First-principles data

With PBEsol, we obtain for Pb$_{6}$ZnSTe$_{6}$ [R3m] a cell volume V (hexagonal axes, 42 atoms) of 1284 Å³.
With r2SCAN, we obtain for FeNi$_{9}$Al$_{2}$ [P$\bar{3}$m1] a cell volume V of 131.2 Å³ and a number of formula units Z of 1.
Calculations on vanadium [Im$\bar{3}$m] with vdW-DF3-opt2 yield a volume of the unit cell (2 atoms) of 26.22 Å³ and a volume per atom of 13.11 Å³.
With r2SCAN, we obtain for Ti4Os3 [R-3] a cell volume (hexagonal axes, 42 atoms) of 624.5 Å³ and a volume per atom of 14.87 Å³.
Calculations on YTlGeI$_{6}$ [P312] with r2SCAN yield a unit cell volume (9 atoms) of 394.8 Å³.
Calculations on zinc sulfide [P3m1] with PBEsol yield a unit cell volume of 384.4 Å³ and a number of atoms in the cell of 20.
With PBE, we obtain for MgZnGe$_{2}$O$_{6}$ [R3] a volume of the unit cell (hexagonal axes) of 306.5 Å³ and a number of atoms in the cell of 30.
Calculations on NiAuSn$_{3}$ [P2$_{1}$/c] with PBEsol yield a unit cell volume of 405.4 Å³ and a number of atoms in the cell of 20.
With vdW-DF-C09, we obtain for rock-salt BaSe [Fm-3m] a volume of the unit cell (Z = 4) of 283.1 Å³.
Calculations on Mo$_{3}$As [Pm$\bar{3}$n] with PBEsol yield a volume of the unit cell of 118.4 Å³ and a number of atoms in the cell of 8.
Calculations on antimony trioxide [Pccn] with r2SCAN yield a cell volume of 342.4 Å³ and a number of formula units Z of 4.
With r2SCAN, we obtain for LaAu$_{2}$ZnSi$_{2}$ [P$\bar{3}$m1] a volume of the conventional unit cell (Z = 1) of 115.4 Å³.
With PET-OMat-S (machine-learned potential), we obtain for FePtNi$_{6}$ [Cmcm] a unit cell volume (32 atoms) of 370.8 Å³.
With r2SCAN, we obtain for NaVF$_{4}$ [P2$_{1}$/c] a unit cell volume of 305.8 Å³ and a number of formula units Z of 4.
With optB86b-vdW, we obtain for RbPb2Br5 [I4/mcm] a unit-cell volume (Z = 4) of 1019 Å³.
With r2SCAN+rVV10, we obtain for LiPb$_{2}$O$_{2}$Cl [Cmc2$_{1}$] a conventional cell volume (24 atoms) of 503.3 Å³.
With MACE-MPA-0 (machine-learned potential), we obtain for SnSi11 [C2] a cell volume V (Z = 2) of 518.4 Å³.
With r2SCAN+rVV10, we obtain for PtSb$_{4}$Si$_{4}$Te$_{11}$ [P1] a volume of the unit cell (Z = 1) of 617.2 Å³ and a volume per atom of 30.86 Å³.
With r2SCAN, we obtain for Na2MnH2O [R3m] a volume of the conventional unit cell (hexagonal axes) of 223.2 Å³ and a number of atoms in the cell of 18.
Calculations on La$_{2}$RuTiO$_{6}$ [Fm$\bar{3}$m] with LDA yield a cell volume of 466.8 Å³ and a number of formula units Z of 4.
Calculations on La$_{2}$NbCrGe$_{6}$ [P$\bar{3}$m1] with SevenNet-0 (machine-learned potential) yield a volume of the unit cell of 201.5 Å³, a number of atoms in the cell of 10 and a volume per atom of 20.15 Å³.
Calculations on gold dioxide [Pnma] with r2SCAN+rVV10 yield a unit cell volume (12 atoms) of 145.2 Å³.
Calculations on ErPt$_{3}$ [Pm$\bar{3}$m] with RPBE yield a unit cell volume (4 atoms) of 70.40 Å³.
With vdW-DF-cx, we obtain for erbium [P6$_{3}$/mmc] a volume of the unit cell of 58.56 Å³ and a number of atoms in the cell of 2.